Calculated properties

When CaAs$_2$ (P2$_1$/m, no. 11) is calculated with r2SCAN+SOC (remark: The undoped crystal's own electrons and holes change the coefficient by 10 μV/K or more up to 10¹⁹ per cm³ at 300 K, up to 10¹⁹ at 600 K and up to 10²⁰ at 900 K, and the second set's often at heavier doping and lower temperature too. Those values, of which some even have their sign reversed, hang on the overlap, and on giving electrons and holes the same relaxation time. r2SCAN can close a real gap), the undoped conductivity over relaxation time (third, 600 K) is 2.3 ×10¹⁸ per Ω m s and the undoped conductivity over relaxation time (third, 900 K) is 4.3 ×10¹⁸ per Ω m s. We ran HSE06+SOC on orthorhombic Sb$_2$Se$_3$ and found that its undoped conductivity over relaxation time (900 K) is 0.0046 ×10¹⁸ per Ω m s. We ran HSE06+SOC on Ba$_2$ZnBi$_2$ (Ibam, no. 72) and found that its undoped conductivity over relaxation time (300 K) is 4.6 ×10¹⁸ per Ω m s, its undoped conductivity over relaxation time (600 K) is 6.9 ×10¹⁸ per Ω m s and its undoped conductivity over relaxation time (900 K) is 10 ×10¹⁸ per Ω m s. When Ba2AuN (R-3m) is calculated with HSE06+SOC, the undoped conductivity over relaxation time (a, 600 K) is 0.0019 ×10¹⁸ per Ω m s, the undoped conductivity over relaxation time (a, 900 K) is 0.073 ×10¹⁸ per Ω m s, the undoped conductivity over relaxation time (c, 600 K) is 0.0015 ×10¹⁸ per Ω m s and the undoped conductivity over relaxation time (c, 900 K) is 0.053 ×10¹⁸ per Ω m s. When PtSeS (P3m1) is calculated with r2SCAN+SOC (remark: The undoped crystal's own electrons and holes change the coefficient by 10 μV/K or more up to 10¹⁸ per cm³ at 300 K, up to 10¹⁹ at 600 K and up to 10²⁰ at 900 K, and the second set's often at heavier doping and lower temperature too. Those values, of which some even have their sign reversed, hang on the gap, and on giving electrons and holes the same relaxation time. r2SCAN usually makes a gap too narrow. HSE06 gives these bands a gap of 0.58 eV), the undoped conductivity over relaxation time (a, 300 K) is 0.014 ×10¹⁸ per Ω m s, the undoped conductivity over relaxation time (a, 600 K) is 0.69 ×10¹⁸ per Ω m s, the undoped conductivity over relaxation time (a, 900 K) is 3.7 ×10¹⁸ per Ω m s, the undoped conductivity over relaxation time (c, 300 K) is 0.023 ×10¹⁸ per Ω m s, the undoped conductivity over relaxation time (c, 600 K) is 0.92 ×10¹⁸ per Ω m s and the undoped conductivity over relaxation time (c, 900 K) is 4.2 ×10¹⁸ per Ω m s. We ran r2SCAN+SOC on Sn2Se3S (P-1) (remark: The undoped crystal's own electrons and holes change the coefficient by 10 μV/K or more up to 10¹⁸ per cm³ at 600 K and up to 10¹⁹ at 900 K, and the second set's often at heavier doping and lower temperature too. Those values, of which some even have their sign reversed, hang on the gap, and on giving electrons and holes the same relaxation time. r2SCAN usually makes a gap too narrow. HSE06 gives these bands a gap of 1.06 eV) and found that its undoped conductivity over relaxation time (600 K) is 0.017 ×10¹⁸ per Ω m s and its undoped conductivity over relaxation time (900 K) is 0.31 ×10¹⁸ per Ω m s. We ran HSE06+SOC on WSe2 (P-6m2) and found that its undoped conductivity over relaxation time (900 K) is 0.0015 ×10¹⁸ per Ω m s. When TaSe3 (P21/m) is calculated with HSE06+SOC, the undoped conductivity over relaxation time (best conducting, 300 K) is 9.0 ×10¹⁸ per Ω m s, the undoped conductivity over relaxation time (best conducting, 600 K) is 16 ×10¹⁸ per Ω m s, the undoped conductivity over relaxation time (best conducting, 900 K) is 23 ×10¹⁸ per Ω m s, the undoped conductivity over relaxation time (second, 300 K) is 3.3 ×10¹⁸ per Ω m s, the undoped conductivity over relaxation time (second, 600 K) is 5.9 ×10¹⁸ per Ω m s and the undoped conductivity over relaxation time (second, 900 K) is 8.2 ×10¹⁸ per Ω m s. We ran r2SCAN+SOC on Cu2SiS3 (Imm2) (remark: The undoped crystal's own electrons and holes change the coefficient by 10 μV/K or more up to 10¹⁹ per cm³ at 600 K and up to 10²⁰ at 900 K, and the second set's often at heavier doping and lower temperature too. Those values, of which some even have their sign reversed, hang on the gap, and on giving electrons and holes the same relaxation time. r2SCAN usually makes a gap too narrow. HSE06 gives these bands a gap of 1.14 eV) and found that its undoped conductivity over relaxation time (a, 300 K) is 0.0039 ×10¹⁸ per Ω m s, its undoped conductivity over relaxation time (a, 600 K) is 0.54 ×10¹⁸ per Ω m s, its undoped conductivity over relaxation time (a, 900 K) is 3.5 ×10¹⁸ per Ω m s, its undoped conductivity over relaxation time (b, 300 K) is 0.00070 ×10¹⁸ per Ω m s, its undoped conductivity over relaxation time (b, 600 K) is 0.082 ×10¹⁸ per Ω m s and its undoped conductivity over relaxation time (b, 900 K) is 0.44 ×10¹⁸ per Ω m s.